r2SCAN with hybrid band edges predicts that a-Al0.7Ga0.3O1.5 on GaN (remark: a learned potential made the glass; this method failed a lab check: barrier for electrons) has an electron barrier of 1.74 eV.
r2SCAN+rVV10 with HSE06 band edges predicts that monoclinic TaSe3(10-1) on top of tetragonal PdSe(100) (remark: this method failed a lab check: a barrier's change between two metals on one substrate) has an electron barrier of 0.37 eV and a hole barrier of 0.54 eV.